VSb(PO4)2 [P21/m, monoclinic] by r2SCAN+U → volume of the unit cell (Z = 2) 311.8 Å³
CoNi3Rh3 [P63/m, hexagonal] by r2SCAN meta-GGA → volume of the unit cell (14 atoms) 171.4 Å³
Mo4NiGaC2 [P-6m2, hexagonal] by DFT (PBEsol) → volume of the unit cell (Z = 1) 101.5 Å³
NaCuS2 [Cmcm] by r2SCAN meta-GGA → volume of the unit cell (Z = 4) 374.4 Å³
Fe3Pt4Al [P4/mmm, tetragonal] by r2SCAN meta-GGA → volume of the unit cell 112.3 Å³, number of formula units Z 1, volume per atom 14.04 Å³
Sb3AsO6 [P-1, triclinic] by HSE06+D3 → volume of the unit cell 315.4 Å³, number of atoms in the cell 20, volume per atom 15.77 Å³
La3Pt3P2 [Cmcm, orthorhombic] by r2SCAN meta-GGA → volume of the unit cell 725.8 Å³, number of formula units Z 4
Pt3Ga2Ge5 [I4/mmm, tetragonal] by r2SCAN meta-GGA → volume of the unit cell (40 atoms) 697.6 Å³
Cs2PdTeSe [Pmc21] by vdW-DF3-opt1 → volume of the unit cell (10 atoms) 339.3 Å³
ScZr2Au [Immm] by r2SCAN meta-GGA → volume of the unit cell 168.2 Å³, number of formula units Z 2
YAl2 [Fd-3m] by DFT (PBE) → volume of the unit cell (24 atoms) 488.6 Å³
BAs [P63/mmc] by rev-vdW-DF2 → volume of the unit cell (Z = 2) 73.26 Å³
Y2Pd2In [P4/mbm] by r2SCAN meta-GGA → volume of the unit cell (Z = 2) 219.9 Å³, volume per atom 21.99 Å³
SrZnO2 [R-3m] by DFT (PBEsol) → volume of the unit cell (hexagonal axes, 12 atoms) 222.9 Å³, volume per atom 18.58 Å³
AlB3N4 [R3m, rhombohedral] by DFT (PBEsol) → volume of the unit cell (hexagonal axes) 167.5 Å³, number of formula units Z 3, volume per atom 6.977 Å³
Mg9Ni16O32 [R3] by r2SCAN+U → volume of the unit cell (hexagonal axes) 1676 Å³, number of formula units Z 3